First-principles data

V6InSb (No. 200) | r2SCAN | absolute local spin moment on V including SOC: 1.50 μB
PbCu(SO4)(OH)2 (P21/m) | r²SCAN+rVV10 | absolute local spin moment on Cu including SOC: 0.69 μB | spin contribution to the total magnetic moment with SOC: 1.00 μB per formula unit
Sr2AcRuO6 (P21/c) | r2SCAN | absolute local spin moment on Ru including SOC: 1.64 μB
Cr5Te8 (P-3m1) | r²SCAN+rVV10 | absolute local spin moment on Te including SOC: 0.21 μB | spin contribution to the total magnetic moment with SOC: 14.53 μB per formula unit
Ba2PdTeO6 (No. 12) | r2SCAN | absolute local spin moment on Pd including SOC: 1.21 μB
Sc5Sn2Bi (No. 140) | r2SCAN | absolute local spin moment on Sc including SOC: 0.28 μB | spin contribution to the total magnetic moment with SOC: 2.29 μB per formula unit
Ba3PbUS6 (No. 167) | r²SCAN+rVV10 | absolute local spin moment on U including SOC: 1.75 μB
UNF (No. 129) | r2SCAN | absolute local spin moment on U including SOC: 1.53 μB
Ba3Fe2IrO9 (No. 186) | r²SCAN+U | absolute local spin moment on Fe including SOC: 3.80 μB | absolute local spin moment on Ir including SOC: 1.06 μB | spin contribution to the total magnetic moment with SOC: 2.84 μB per formula unit
Tl2CuBr4 (No. 123) | r²SCAN+U+rVV10 | absolute local spin moment on Cu including SOC: 0.44 μB
Li3PuO4 (No. 139) | r2SCAN | absolute local spin moment on Pu including SOC: 2.51 μB
CrUSe4 (No. 10) | r²SCAN+rVV10 | absolute local spin moment on Cr including SOC: 2.89 μB | absolute local spin moment on U including SOC: 1.32 μB | absolute local spin moment on Se including SOC: 0.12 μB
Ce2Ni3OsSi4 (No. 115) | r2SCAN | absolute local spin moment on Ce including SOC: 0.55 μB
PuBr3-type AmBr3 | r²SCAN+rVV10 | absolute local spin moment on Am including SOC: 5.70 μB | spin contribution to the total magnetic moment with SOC: 5.85 μB per formula unit
Fr3UCl6 (No. 14) | r²SCAN+U | absolute local spin moment on U including SOC: 2.61 μB | spin contribution to the total magnetic moment with SOC: 2.90 μB per formula unit
NaPb2OsO6 (P21/c) | r2SCAN | absolute local spin moment on Os including SOC: 0.46 μB | spin contribution to the total magnetic moment with SOC: 0.92 μB per formula unit
Ba3BiFe2O8 (P-3m1) | r²SCAN+U | absolute local spin moment on Fe including SOC: 3.54 μB
TiNiIrAl (No. 216) | r2SCAN | absolute local spin moment on Ni including SOC: 0.74 μB
Cs5PuO6 (C2/m) | r2SCAN | absolute local spin moment on Pu including SOC: 1.11 μB | spin contribution to the total magnetic moment with SOC: 0.96 μB per formula unit
CsTl2NpBr8 (No. 10) | r²SCAN+U | absolute local spin moment on Np including SOC: 2.82 μB | spin contribution to the total magnetic moment with SOC: 1.95 μB per formula unit
Hf2FeSi2 (No. 12) | r2SCAN | absolute local spin moment on Fe including SOC: 1.51 μB
LiSr2PuO6 (P21/c) | r2SCAN | absolute local spin moment on Pu including SOC: 1.06 μB
KPtUS3 (Cmcm) | r2SCAN | absolute local spin moment on Pt including SOC: 0.10 μB | absolute local spin moment on U including SOC: 1.48 μB
RbCrW2O8 (No. 164) | r²SCAN+U | absolute local spin moment on Cr including SOC: 2.38 μB
MnPt6Zn (No. 123) | r2SCAN | absolute local spin moment on Mn including SOC: 4.03 μB | spin contribution to the total magnetic moment with SOC: 4.29 μB per formula unit
NbCoPt2 (Pmmn) | r2SCAN | absolute local spin moment on Co including SOC: 1.79 μB
AmHf(BO3)2 (R-3c) | r2SCAN | absolute local spin moment on Am including SOC: 6.16 μB | spin contribution to the total magnetic moment with SOC: 6.87 μB per formula unit
RbNiPuSe3 (P21/m) | r²SCAN+rVV10 | absolute local spin moment on Ni including SOC: 1.12 μB | absolute local spin moment on Pu including SOC: 4.29 μB | absolute local spin moment on Se including SOC: 0.13 μB
V2Fe2Au (No. 127) | r2SCAN | absolute local spin moment on V including SOC: 1.53 μB | absolute local spin moment on Fe including SOC: 2.29 μB | spin contribution to the total magnetic moment with SOC: 0.84 μB per formula unit
UH2Br (R-3m) | r²SCAN+rVV10 | absolute local spin moment on U including SOC: 2.01 μB
Cr(NH3)4ICl2 (No. 12) | r²SCAN+U+rVV10 | absolute local spin moment on Cr including SOC: 2.54 μB
Ba2SrNpO6 (P21/c) | r²SCAN+U | absolute local spin moment on Np including SOC: 0.98 μB